Calculations on Zr4Sb2AsP (P-3m1) with r2SCAN yield a reflectance (λ = 450 nm) of 49 %, a reflectance (λ = 550 nm) of 46 %, a reflectance (λ = 633 nm) of 46 % and a reflectance (λ = 650 nm) of 47 %. With r2SCAN, we obtain for CaYPtGa (Amm2) a reflectance (λ = 450 nm) of 45 %, a reflectance (λ = 550 nm) of 51 %, a reflectance (λ = 633 nm) of 63 % and a reflectance (λ = 650 nm) of 64 %. With r2SCAN, we obtain for Sc2Ni2Cu (Immm) a reflectance (λ = 450 nm) of 55 %, a reflectance (λ = 550 nm) of 55 %, a reflectance (λ = 633 nm) of 52 % and a reflectance (λ = 650 nm) of 52 %. With r2SCAN, we obtain for Ca2AgSn3 (Cm) a reflectance (λ = 450 nm) of 59 %, a reflectance (λ = 550 nm) of 57 %, a reflectance (λ = 633 nm) of 57 % and a reflectance (λ = 650 nm) of 57 %.